Simulation summary

hexagonal NaBeAs (sodium beryllium arsenide) (P63/mmc, #194) | r²SCAN | volume of the conventional unit cell 112.0 Å³ | number of formula units Z 2 | volume per atom 18.66 Å³
orthorhombic InGa2P3 (indium gallium phosphide) (Cmc21, #36) | PBE | unit cell volume 541.0 Å³ | number of formula units Z 4
hexagonal Zr4SnN3 (zirconium tin nitride) (P63/mmc, #194) | r²SCAN | volume of the unit cell 234.2 Å³ | number of formula units Z 2
tetragonal intermetallic Sr2LaAu2 (P4/mbm, #127) | r²SCAN | volume of the conventional unit cell 312.7 Å³ | number of atoms in the cell 10
tetragonal UCs2IBr5 (I4mm, #107) | r2SCAN+U | unit cell volume 741.8 Å³ | number of formula units Z 2
CsCl-type MnPd | MS2 (remark: not the ground state) | unit-cell volume (2 atoms) 29.61 Å³
GeZrO3 (Amm2) | PET-OMat-S (machine-learned potential) | cell volume V (10 atoms) 145.5 Å³ | volume per atom 14.55 Å³
SrHfSb2Te2 (P4mm) | r²SCAN | unit cell volume (Z = 1) 171.9 Å³
wolframite-type MgMoO4 (P2/c) | PBE0 | cell volume (12 atoms) 130.2 Å³ | volume per atom 10.85 Å³
La2W2C3 (C2/m) | GAM | volume of the conventional unit cell 243.4 Å³ | number of formula units Z 2 | volume per atom 17.39 Å³
monoclinic Sn3Ge7Si2 (Cm, #8) | GFN1-xTB (tight binding) | volume of the conventional unit cell (Z = 2) 616.0 Å³ | volume per atom 25.67 Å³
hexagonal intermetallic Co2Sn (P63/mmc, #194) | r²SCAN | unit cell volume 82.53 Å³ | number of formula units Z 2 | volume per atom 13.75 Å³
Ti4VIn3 (P4/mmm) | r²SCAN | cell volume (8 atoms) 144.6 Å³
cubic intermetallic Zn3Y (Pm-3m, #221) | WC | unit cell volume (4 atoms) 72.38 Å³ | volume per atom 18.09 Å³
zinc-blende SiGe | GFN1-xTB (tight binding) | unit cell volume 185.1 Å³ | number of formula units Z 4
tetragonal intermetallic Ba5Tl2Bi (I4/mcm, #140) | r2SCAN+rVV10 | conventional cell volume (Z = 4) 1367 Å³
tetragonal NbTi3CN3 (P4mm, #99) | GFN1-xTB (tight binding) | unit cell volume 70.10 Å³ | number of formula units Z 1 | volume per atom 8.763 Å³
monoclinic BaBiO3 (C2/m) | r²SCAN | unit-cell volume (20 atoms) 331.4 Å³ | volume per atom 16.57 Å³
trigonal Pb3STe2 (P-3m1, #164) | PET-MAD-S 1.6 (machine-learned potential) | unit-cell volume (6 atoms) 192.9 Å³
orthorhombic CuAg2AsSe4 (Ama2, #40) | PET-MAD-S 1.6 (machine-learned potential) | cell volume V 760.1 Å³ | number of atoms in the cell 32 | volume per atom 23.75 Å³
monoclinic Sc5Te6 (scandium telluride) (C2/m, #12) | r²SCAN | cell volume 600.8 Å³ | number of atoms in the cell 22
natrite (Na2CO3) | PET-OMat-S (machine-learned potential) | volume of the conventional unit cell 288.2 Å³ | number of formula units Z 4
orthorhombic intermetallic Ba2Ni2Al (Fdd2, #43) | PBE | unit cell volume 999.2 Å³ | number of atoms in the cell 40
Ga3AsSb2 (I-4m2) | MACE-MPA-0+D3(BJ) (machine-learned potential) | unit cell volume (12 atoms) 320.2 Å³